With r2SCAN meta-GGA, we obtain for MnPS3 in P2_1/c an average atomic basin volume of manganese from Bader analysis of 11.9 Å3, an average atomic basin volume of phosphorus from Bader analysis of 10.9 Å3 and an average atomic basin volume of sulfur from Bader analysis of 27.3 Å3. Calculations on TaRh3Ga2 in P4/mmm with r2SCAN meta-GGA yield a N(EF) with SOC of 0.31 per eV per atom. Calculations on a sheet of ZnSnO3 in R3m (2 layers) with rev-vdW-DF2 yield an energy of cleavage of 0.44 J/m2. Calculations on InGeSiP in Pmn2_1 with r2SCAN, of the electrons alone, at long wavelengths yield an optical anisotropy Δn of 0.115 and a refraction index of 3.409. Calculations on a (101)-oriented CaNi5Ge3 surface in P4/mbm (2 Ni termination above 2 Ni and NiGe2) with r2SCAN meta-GGA yield a WF of 4.11 eV. Calculations on Mo5Ge3C in P6_3/mcm with r2SCAN meta-GGA yield a Mo–C nearest-neighbor distance of 2.14 Å and a Mo–Ge nearest-neighbor distance of 2.60 Å. With r2SCAN meta-GGA, we obtain for V3PtBe8 in P3m1 a Re(ε) at 633 nm of 6.2 and an absorptive part ε2 of the complex permittivity for 633 nm light of 23. With r2SCAN meta-GGA, we obtain for PbCdZnSe3 in P3m1 an enthalpy of formation of -0.63 eV per atom. Calculations on Ca2TeH2 in I4/mmm with DFT-LDA yield an orientationally averaged effective hole mass (harmonic average) of 0.517 m_e. Calculations on SrYAgCl6 in P-31c with r2SCAN+rVV10 yield a basal-plane hole effective mass of 19 m_e and a hole mass parallel to the c-axis of 24 m_e. Calculations on AgZnGaS3 in Cm (evaluated at temperature T = 300 K) with r2SCAN meta-GGA yield an a-axis lattice thermal conductivity of a single 100 nm grain of 1.3 W m-1 K-1, a lattice contribution to the thermal conductivity along b within one grain of size 100 nm of 2.5 W m-1 K-1 and an intragrain lattice thermal conductivity along c for a grain size of 100 nm of 1.2 W m-1 K-1. With r2SCAN meta-GGA, we obtain for Y2RuIr3Ge4 in P-4m2 a ρλ product along the least favorable axis of 47.0 ×10⁻¹⁶ Ω m². Calculations on holes in Sn2WO5 in P2_1/c with HSE06 hybrid DFT yield a 900 K Seebeck coefficient when doped to 1e+18 carriers per cubic centimeter of 776 μV/K, a 900 K Seebeck coefficient when doped to 1e+19 carriers per cubic centimeter of 578 μV/K, a 900 K Seebeck coefficient when doped to 1e+20 carriers per cubic centimeter of 379 μV/K and a 900 K Seebeck coefficient when doped to 1e+21 carriers per cubic centimeter of 180 μV/K. Calculations on holes in ZnTi(SO4)3 in R3c with r2SCAN + spin-orbit coupling (remark: The holes are so heavy that they may hop rather than move in bands, which the calculation assumes) yield a 600 K Seebeck coefficient when doped to 1e+18 carriers per cubic centimeter of 862 μV/K, a 600 K Seebeck coefficient when doped to 1e+19 carriers per cubic centimeter of 663 μV/K, a 600 K Seebeck coefficient when doped to 1e+20 carriers per cubic centimeter of 465 μV/K and a 600 K Seebeck coefficient when doped to 1e+21 carriers per cubic centimeter of 266 μV/K. Calculations on NaLiPbSnBi6 in P3m1 with r2SCAN+rVV10 yield a magnetization M of 0.00 Bohr magnetons per atom. Calculations on RuPt2Al4 in R-3m (+1% uniaxial deformation along [0001]) with PET-OMAD-S (machine-learned potential) (remark: without LO-TO splitting) yield a maximum zone-center phonon frequency (no LO-TO splitting) of 345 cm-1. With r2SCAN+rVV10, we obtain for SiO2-Na2O glass (molar ratio 91.3:8.7) (remark: a learned potential made the glass; this method failed its lab check; its conductivities tend to be low) an Allen–Feldman thermal conductivity κAF at 300 K of 0.908 W m-1 K-1 and a thermal diffusivity a (T = 300 K) of 0.527 mm²/s. Calculations on Rb2LiCoH6 in P-3m1 (evaluated at temperature T = 300 K) with r2SCAN meta-GGA yield an a-axis lattice thermal conductivity of a single 100 nm grain of 2.0 W m-1 K-1, a lattice contribution to the thermal conductivity along b within one grain of size 100 nm of 2.0 W m-1 K-1 and an intragrain lattice thermal conductivity along c for a grain size of 100 nm of 5.4 W m-1 K-1. With r2SCAN meta-GGA, we obtain for MgSc2Ir in Fm-3m a unit cell dimension a of 6.673 Å, a crystallographic density Dx of 6.850 g/cm3, an average nearest-neighbor distance of 2.889 Å and a minimum atomic pair distance r_min of 2.889 Å. Calculations on SnSe5 in C2/m with r2SCAN + spin-orbit coupling (remark: The undoped crystal's own electrons and holes change the coefficient by 10 μV/K or more up to 10¹⁸ per cm³ at 600 K and up to 10¹⁹ at 900 K, and the second set's often at heavier doping and lower temperature too. Those values, of which some even have their sign reversed, hang on the gap, and on giving electrons and holes the same relaxation time. r2SCAN usually makes a gap too narrow. HSE06 gives these bands a gap of 0.76 eV) yield an intrinsic thermopower along the most conductive direction at 300 K of -579 μV/K, an intrinsic thermopower along the most conductive direction at 600 K of -382 μV/K, an intrinsic thermopower along the most conductive direction at 900 K of -303 μV/K, an intrinsic S at T = 300 K along the principal axis with the second-largest σ of 115 μV/K, an intrinsic S at T = 600 K along the principal axis with the second-largest σ of 20 μV/K and an intrinsic S at T = 900 K along the principal axis with the second-largest σ of -62 μV/K. Calculations on KIF6 in R-3 with r2SCAN shifted to the HSE06 gap + spin-orbit coupling yield a refractive index n (λ → ∞) of 1.68, a high-frequency dielectric constant of 2.83, an index of refraction n for 589 nm light of 1.72, a long-wavelength refractive-index anisotropy of 0.025, a birefringence at a wavelength of 589 nm of 0.019 and an Abbe number Vd of 23. With r2SCAN meta-GGA, we obtain for Ti2Co3Ge2 in R3m a CIELAB lightness L* of 78, an a* of -1, a b* of -1 and a chroma C* of 2. Calculations on Zr2CoAl8 in P4/mmm with EAM (force field) (remark: doubtful: it relaxed to a cell whose proportions differ from the given one's by over 8%) yield an elastic stiffness c44 of 15.06 GPa, a VRH Poisson's ratio of 0.414, a longitudinal wave speed cL in a polycrystal of 4.439 km s⁻¹, an isotropic aggregate VS of 1.698 km s⁻¹ and a θD^el of 218.3 K. With r2SCAN+rVV10, we obtain for TiO2–Ga2O3 glass (68.4 mol% TiO2, 31.6 mol% Ga2O3) (remark: a learned potential made the glass; this method failed its lab check; its conductivities tend to be low) a thermal conductivity at 100 K from Allen-Feldman theory of 0.492 W m-1 K-1, a thermal conductivity at 150 K from Allen-Feldman theory of 0.698 W m-1 K-1, a thermal conductivity at 200 K from Allen-Feldman theory of 0.845 W m-1 K-1, a thermal conductivity at 250 K from Allen-Feldman theory of 0.950 W m-1 K-1, a thermal conductivity at 400 K from Allen-Feldman theory of 1.12 W m-1 K-1 and a thermal conductivity at 500 K from Allen-Feldman theory of 1.18 W m-1 K-1. Calculations on Y2AuZn7 in P-4m2 with r2SCAN meta-GGA yield an imaginary part of the interband dielectric function at 3 eV of 8.3 and an imaginary part of the interband dielectric function at 5 eV of 7.8. Calculations on As substituting for Si adjacent to Ge substituting for Si (As_Si–Ge_Si) in alpha-quartz SiO2 with HSE06 hybrid DFT yield a binding energy of the complex for Fermi energy at the valence band edge (positive if bound) of 0.08 eV, a binding energy of the complex for Fermi energy at mid-gap (positive if bound) of 0.08 eV and a binding energy of the complex for neutral defects (positive if bound) of 0.09 eV. With r2SCAN+rVV10, we obtain for MgIn2Se2S2 in R-3m a bulk modulus B of 35 GPa. With r2SCAN+rVV10, we obtain for Li2CaCeBr8 in P-1 an effective mass of holes at an angle of 10° to [110] of 2.4 m_e, an effective mass of holes at an angle of 7° to [1−10] of 5.4 m_e and a valence-band hole effective mass at an angle of 8° to the reciprocal axis c* of 13 m_e. Calculations on C15H13N3 in P2_1 with r2SCAN+rVV10 yield a conduction-band effective mass along b of 3.1 m_e, a CB effective mass me* at 4° from the a* direction of 3.7 m_e and an electron effective mass me* at 4° from c of 8.2 m_e. Calculations on RaEuF5 in C2/c with r2SCAN meta-GGA yield an average atomic basin volume of radium from Bader analysis of 26.9 Å3, an average atomic basin volume of europium from Bader analysis of 14.2 Å3 and an average atomic basin volume of fluorine from Bader analysis of 14.6 Å3. Calculations on YSc2MgPt2 in P-3m1 with r2SCAN meta-GGA yield a zz component of the Mg electric-field-gradient tensor in its principal axis system of -0.60 ×10²¹ V/m², a ηQ(Mg) of 0.00, a magnitude of e²qQ/h at the Mg site of 2.88 MHz and a highest ν_NQR(Mg) of 0.864 MHz. Calculations on AgCu2 in Immm with DFT (PBEsol) yield an electrical resistivity at 300 K of 2.3 uOhm cm.